According to diffusion Monte Carlo on cohesion (with LDA's fixed nodes), CaMg15Si8 (space group F-43m, cubic) has a cohesive energy by diffusion Monte Carlo of 2.74 eV per atom.

According to diffusion Monte Carlo on cohesion (with LDA's fixed nodes), ScPS4 (space group C2/c, monoclinic) has a cohesive energy by diffusion Monte Carlo of 4.20 eV per atom.

At the diffusion Monte Carlo on cohesion (with LDA's fixed nodes) level, Mg2TeO5 (space group C2/c, monoclinic) shows a cohesive energy by diffusion Monte Carlo of 4.39 eV per atom.

According to diffusion Monte Carlo on cohesion (with LDA's fixed nodes), CsBO2 (space group R-3c, rhombohedral) has a cohesive energy by diffusion Monte Carlo of 5.531 eV per atom.

According to diffusion Monte Carlo on cohesion (with LDA's fixed nodes), SrTe3O8 (space group P42/m) has a cohesive energy by diffusion Monte Carlo of 3.90 eV per atom.

At the diffusion Monte Carlo on cohesion (with LDA's fixed nodes) level, Na4P2S6 (space group C2/m, monoclinic) shows a cohesive energy by diffusion Monte Carlo of 3.41 eV per atom.

At the diffusion Monte Carlo on cohesion (with LDA's fixed nodes) level, Li4SrP2 (space group R-3m, rhombohedral) shows a cohesive energy by diffusion Monte Carlo of 3.08 eV per atom.